First-principles data

Crystal & Space group & Functional & Result \\
\hline
CaBe2Ge2-type LaNi$_{2}$As$_{2}$ & - & DFT-PBE & unit-cell volume 173.2 Å³; number of formula units Z 2; volume per atom 17.32 Å³ \\
ordered ScSe$_{0.2}$S$_{0.8}$ & R$\bar{3}$m & MS-PBEl & conventional cell volume (hexagonal axes, 30 atoms) 556.7 Å³; volume per atom 18.56 Å³ \\
hexagonal close-packed Os & - & PET-MAD-S 1.6 (machine-learned potential) & conventional cell volume 28.11 Å³; number of atoms in the cell 2 \\
KBaCo$_{2}$O$_{4}$ & I$\bar{4}$ & r²SCAN+U & unit cell volume (16 atoms) 240.0 Å³; volume per atom 15.00 Å³ \\
AgThNTe & P4/nmm & r²SCANh & cell volume V (8 atoms) 177.2 Å³ \\
ZrSnS$_{4}$ & P3m1 & MACE-MPA-0+D3(BJ) (machine-learned potential) & volume of the conventional unit cell 132.7 Å³; number of atoms in the cell 6; volume per atom 22.12 Å³ \\
Li$_{2}$ThN$_{2}$ & P$\bar{3}$m1 & DFT (r2SCAN) & cell volume 65.00 Å³; number of formula units Z 1 \\
Cd4S2SeTe & I-4 & r²SCAN+rVV10 & unit cell volume 448.3 Å³; number of formula units Z 2; volume per atom 28.02 Å³ \\